DFT-PBEsol gives FeCo$_{2}$Al$_{3}$ (space group P4/mmm) a magnetic moment of 0.33 μB per formula unit.

DFT-r2SCAN gives CePt8 (space group P-31m) a magnetic moment of 0.00 μB per formula unit.

DFT-r2SCAN predicts that Ba$_{2}$LuZrHO$_{5}$ (space group Pmma) has a magnetic moment of 0.00 μB per formula unit.

DFT-r2SCAN predicts that RbTl$_{2}$CrO$_{3}$ (space group Pnma) (remark: another spin order may be lower) has a magnetic moment of 2.93 μB per formula unit.